Simulation summary

r2SCAN, harmonic gives La3Sn [Pm-3m, no. 221] a high-to-low edge ratio of the lowest-lying vibrational band gap at the r2SCAN level (1 if no gap opens) of 1, a vibrational zero-point energy at the r²SCAN level of 13.4 meV per atom and a phonon entropy at 298 K calculated with r2SCAN of 210.4 J/(mol K).
r2SCAN+rVV10 gives WMo2Te2S4 [P3m1] a convex hull distance ΔE_hull of 86 meV per atom, a cohesive energy per atom of 4.84 eV atom⁻¹, an electronic density of states at the Fermi level N(E_F) of 0.07 per eV per atom, a Sommerfeld parameter γ from the bare DOS at E_F of 1.35 mJ/(mol K²), a volumetric mass density of 6.69 g/cc and a formation energy per atom including spin-orbit coupling of -0.640 eV atom⁻¹.
r2SCAN+rVV10 predicts that Ca6As2N [P21/c] has a convex hull distance ΔE_hull of 73 meV per atom, a cohesive energy per atom of 3.75 eV atom⁻¹, an electronic density of states at the Fermi level N(E_F) of 0.07 per eV per atom, a Sommerfeld parameter γ from the bare DOS at E_F of 1.44 mJ/(mol K²) and a volumetric mass density of 2.86 g/cc.
DFT (r2SCAN) gives Al4Au3Ba2Cu [P-4m2, no. 115] a convex hull distance ΔE_hull of 77 meV per atom, a cohesive energy per atom of 3.79 eV atom⁻¹, an electronic density of states at the Fermi level N(E_F) of 0.61 per eV per atom, a Sommerfeld parameter γ from the bare DOS at E_F of 14.4 mJ/(mol K²), a volumetric mass density of 7.73 g/cc and a formation energy per atom including spin-orbit coupling of -0.550 eV atom⁻¹.
DFT (r2SCAN) predicts that ordered Ta0.5Nb0.5Rh [P4/mmm, no. 123] has a convex hull distance ΔE_hull of 31 meV per atom, a cohesive energy per atom of 6.80 eV atom⁻¹, an electronic density of states at the Fermi level N(E_F) of 0.76 per eV per atom, a Sommerfeld parameter γ from the bare DOS at E_F of 3.56 mJ/(mol K²), a volumetric mass density of 12.74 g/cc and a formation energy per atom including spin-orbit coupling of -0.479 eV atom⁻¹.
PBEsol+DMFT gives CuGaMo4 [I422, no. 97] (using the Ta4CuGa cell parameters) a Sommerfeld coefficient γ of 9.594 mJ/(mol K²).
r2SCAN+rVV10 gives Sn0.52Ge0.28W0.2Ox glass (remark: a learned potential made the glass) a vibrational contribution to the entropy at 300 K of 2.37 k_B per atom and an energy of zero-point motion of 73.6 meV per atom.
DFT (r2SCAN) gives amorphous Fe73B20Ni7 (remark: a learned potential made the glass) a vibrational contribution to the entropy at 300 K of 2.97 k_B per atom and an energy of zero-point motion of 48.8 meV per atom.
PBEsol+DMFT gives gamma-titanium monoaluminide (TiAl) [P4/mmm, no. 123] (uniaxial strain ε = -1% along [001]) a Sommerfeld coefficient γ of 5.762 mJ/(mol K²).
DFT (r2SCAN) gives Cu14AlSi [Amm2] a convex hull distance ΔE_hull of 37 meV per atom, a cohesive energy per atom of 3.96 eV atom⁻¹, an electronic density of states at the Fermi level N(E_F) of 0.32 per eV per atom, a Sommerfeld parameter γ from the bare DOS at E_F of 11.8 mJ/(mol K²) and a volumetric mass density of 8.40 g/cc.
DFT (r2SCAN) predicts that CGe2La2Ru2 [C2/m, no. 12] has a convex hull distance ΔE_hull of 0.0 meV per atom, a cohesive energy per atom of 5.85 eV atom⁻¹, an electronic density of states at the Fermi level N(E_F) of 0.53 per eV per atom, a Sommerfeld parameter γ from the bare DOS at E_F of 8.68 mJ/(mol K²) and a volumetric mass density of 7.64 g/cc.
DFT (r2SCAN) gives CoInMg4 [Immm, no. 71] a convex hull distance ΔE_hull of 58 meV per atom, a cohesive energy per atom of 2.34 eV atom⁻¹, an electronic density of states at the Fermi level N(E_F) of 0.22 per eV per atom, a Sommerfeld parameter γ from the bare DOS at E_F of 3.12 mJ/(mol K²) and a volumetric mass density of 3.69 g/cc.